Simulation summary

rhombohedral Zn6S3Se2Te (R3m), shear strain of +3% between the [0001] and [1-100] directions by r²SCAN => E_strained − E_unstrained 1.646 meV per atom, shearing stress (τ) 0.787 GPa
tetragonal Sr2CaMg3 (P4/mmm) by r²SCAN => real part of the relative permittivity at 633 nm -4.8, imaginary relative permittivity (2nk) at 633 nm 11
tetragonal La2CdSi2 (P4/mbm) by r²SCAN => imaginary part of the interband dielectric function at 3 eV 14, imaginary part of the interband dielectric function at 5 eV 7.7
rhombohedral CaHgAl2Br8 (R-3) by r2SCAN+rVV10 => mean Bader atomic volume of calcium 14.1 Å3, mean Bader atomic volume of mercury 41.6 Å3, mean Bader atomic volume of aluminum 5.4 Å3, mean Bader atomic volume of bromine 39.2 Å3
Zr0.25Cr0.75N (Fm-3m), chemically disordered alloy by r²SCAN => formation energy -1.0 eV per atom
tetragonal TiRhCoTl (I-4m2), cell parameters taken from TiRhCoCd by PBEsol => polycrystalline Poisson's ratio ν (Hill average) 0.407, polycrystalline longitudinal sound velocity 4.876 km s⁻¹, aggregate shear-wave velocity V_S 1.930 km s⁻¹, Debye temperature derived from elastic moduli 269.1 K
tetragonal rutile tin dioxide, tin vacancy defect (Vac_Sn) by PBE0 (remark: v_Sn can rearrange into a lower defect) => metastable transition level ε(−3/−2) measured from the VBM 2.60 eV
orthorhombic Ba2YGaTe5 (Cmc2_1) by r2SCAN and r2SCAN+rVV10 => static dielectric constant κ 14